DFT results

Ba<sub>7</sub>Ti<sub>2</sub>Nb<sub>4</sub>O<sub>21</sub> (barium titanium niobium oxide) (R-3m) by r2SCAN => Ba root mean square displacement (1D RMSD) at 298 K 0.081 Å, Ti root mean square displacement (1D RMSD) at 298 K 0.066 Å, Nb root mean square displacement (1D RMSD) at 298 K 0.063 Å, O root mean square displacement (1D RMSD) at 298 K 0.089 Å
calcium nitride fluoride (Fd-3m) by r2SCAN => Ca root mean square displacement (1D RMSD) at 298 K 0.080 Å, N root mean square displacement (1D RMSD) at 298 K 0.081 Å, F root mean square displacement (1D RMSD) at 298 K 0.126 Å
monoclinic MoMnSr<sub>2</sub>O<sub>6</sub> by r2SCAN+U => Sr root mean square displacement (1D RMSD) at 298 K 0.092 Å, Mn root mean square displacement (1D RMSD) at 298 K 0.075 Å, Mo root mean square displacement (1D RMSD) at 298 K 0.063 Å, O root mean square displacement (1D RMSD) at 298 K 0.096 Å
Ca<sub>2</sub>MgF<sub>6</sub> (calcium magnesium fluoride) (P4<sub>2</sub>/mnm) by r2SCAN => Ca root mean square displacement (1D RMSD) at 298 K 0.100 Å, Mg root mean square displacement (1D RMSD) at 298 K 0.088 Å, F root mean square displacement (1D RMSD) at 298 K 0.123 Å